DFT results

Cs4Sn3Br10 (I4/mmm, tetragonal) by r2SCAN+rVV10 shifted to the HSE06 gap → refractive index n (λ → ∞) 2.31, electronic dielectric constant 5.33, n(589 nm) 2.49, zero-frequency electronic birefringence Δn(0) 0.234, birefringence at 589 nm 0.118, E_onset (direct absorption, α = 1/μm) 1.13 eV
Tl3TaSe4 (I-43m, cubic) by r2SCAN shifted to the HSE06 gap with spin–orbit coupling → refractive index n (λ → ∞) 2.80, electronic dielectric constant 7.87, n(589 nm) 3.19, E_onset (direct absorption, α = 1/μm) 2.51 eV, calculated optical absorption onset relative to Eg 0.16 eV, E_onset (direct absorption, α = 10/μm) 2.83 eV
CaFePuO6 (P-31c, trigonal) by r2SCAN+U shifted to the HSE06 gap → refractive index n (λ → ∞) 2.27, electronic dielectric constant 5.14, n(589 nm) 2.45, zero-frequency electronic birefringence Δn(0) 0.268, birefringence at 589 nm 0.369, Vd 5.9
La4CuAl3O12 (Im-3m, cubic) by r2SCAN shifted to the HSE06 gap → refractive index n (λ → ∞) 2.17, electronic dielectric constant 4.69, n(589 nm) 2.28, E_onset (direct absorption, α = 1/μm) 2.77 eV, calculated optical absorption onset relative to Eg 0.03 eV, E_onset (direct absorption, α = 10/μm) 2.87 eV
SiSeS (P21/c, monoclinic) by r2SCAN+rVV10 shifted to the HSE06 gap → refractive index n (λ → ∞) 2.27, electronic dielectric constant 5.14, n(589 nm) 2.36, zero-frequency electronic birefringence Δn(0) 0.199, birefringence at 589 nm 0.237, Vd 19
FeIn2SbO7 (Imma, orthorhombic) by r2SCAN+U shifted to the HSE06 gap → refractive index n (λ → ∞) 2.10, electronic dielectric constant 4.42, n(589 nm) 2.18, zero-frequency electronic birefringence Δn(0) 0.009, birefringence at 589 nm 0.021, E_onset (direct absorption, α = 1/μm) 3.05 eV
Na5MoO4N (Cmcm) by r2SCAN shifted to the HSE06 gap → refractive index n (λ → ∞) 1.84, electronic dielectric constant 3.38, n(589 nm) 1.89, zero-frequency electronic birefringence Δn(0) 0.084, birefringence at 589 nm 0.083, Vd 22
KBS4O12Cl4 (Cc) by r2SCAN shifted to the HSE06 gap → refractive index n (λ → ∞) 1.56, electronic dielectric constant 2.42, n(589 nm) 1.57, zero-frequency electronic birefringence Δn(0) 0.050, birefringence at 589 nm 0.055, Vd 58
C16H10AgClN2O4 (Pc, monoclinic) by r2SCAN+rVV10 shifted to the HSE06 gap → refractive index n (λ → ∞) 1.94, electronic dielectric constant 3.78, n(589 nm) 2.05, zero-frequency electronic birefringence Δn(0) 0.289, birefringence at 589 nm 0.367, Vd 9.4
Cs2Ag2ZrSe2S2 (C2) by r2SCAN+rVV10 shifted to the HSE06 gap → refractive index n (λ → ∞) 2.25, electronic dielectric constant 5.06, n(589 nm) 2.38, zero-frequency electronic birefringence Δn(0) 0.063, birefringence at 589 nm 0.076, Vd 12
Li3Rh3GeO8 (R-3m, rhombohedral) by r2SCAN shifted to the HSE06 gap → refractive index n (λ → ∞) 2.24, electronic dielectric constant 5.00, n(589 nm) 2.32, zero-frequency electronic birefringence Δn(0) 0.286, birefringence at 589 nm 0.329, Vd 18
C16H13N3O5S (P-1) by r2SCAN+rVV10 shifted to the HSE06 gap → refractive index n (λ → ∞) 1.85, electronic dielectric constant 3.42, n(589 nm) 1.92, zero-frequency electronic birefringence Δn(0) 0.512, birefringence at 589 nm 0.616, Vd 14